| crystal | space group | functional | result |
|---|---|---|---|
| monoclinic Pd2CoLa6 | P21/c | DFT-r2SCAN | unit-cell volume (Z = 2) 548.8 Å³ |
| hexagonal TiP (titanium monophosphide) | P63/mmc | r²SCAN+rVV10 | unit-cell volume (4 atoms) 62.92 Å³ |
| tetragonal SnPd2CaSi | I4mm | DFT-r2SCAN | unit-cell volume 199.0 Å³; number of formula units Z 2 |
| orthorhombic SnPbAg | Fmmm | DFT-PBEsol | unit-cell volume (24 atoms) 576.2 Å³ |
| Ag2In3 | P-3m1 | DFT-r2SCAN | unit-cell volume (5 atoms) 114.5 Å³ |
| tetragonal Sn2YMg | I4/mmm | DFT-PBEsol | unit-cell volume (Z = 2) 190.7 Å³; volume per atom 23.84 Å³ |
| Pd7InP2 | I4/mmm | DFT-r2SCAN | unit-cell volume (Z = 2) 309.6 Å³ |
| orthorhombic Ni5BaGe3 | Cmcm | DFT-r2SCAN | unit-cell volume 558.4 Å³; number of atoms in the cell 36 |
| rhombohedral Cu3Pt2 | R-3m | rVV10 | unit-cell volume (hexagonal axes, 15 atoms) 210.5 Å³ |
| WSSe | P-3m1 | PET-OMat-S+D3(BJ) (machine-learned potential) | unit-cell volume (6 atoms) 112.8 Å³ |
| orthorhombic RbTaO3 (rubidium tantalate) | Amm2 | MACE-MPA-0 (machine-learned potential) | unit-cell volume 137.5 Å³; number of formula units Z 2 |
| Zr4Sn2CN | P-3m1 | OFR2 | unit-cell volume (Z = 1) 139.3 Å³; volume per atom 17.41 Å³ |
| MgRh4Zn3 | P4/mmm | DFT-r2SCAN | unit-cell volume 108.9 Å³; number of formula units Z 1; volume per atom 13.61 Å³ |
| hexagonal Nb3TaS8 | P-6m2 | GFN1-xTB (tight binding) | unit-cell volume 196.4 Å³; number of formula units Z 1; volume per atom 16.37 Å³ |
| monoclinic MoTiZr2Si8 | P2 | AM05 | unit-cell volume (Z = 1) 176.8 Å³ |
| monoclinic CoPd2HfSi4 | Pm | DFT-PBEsol | unit-cell volume 114.2 Å³; number of formula units Z 1 |